Simulation summary

Within r2SCAN+rVV10, Nb$_{0.82}$Ti$_{0.11}$La$_{0.07}$O$_{x}$ glass (remark: a learned potential made the glass) is found to have an average coordination number of the cations of 5.651, a mean bond length ⟨d⟩ of 2.002 Å and a formation energy E$_{f}$ of -2.948 eV per atom.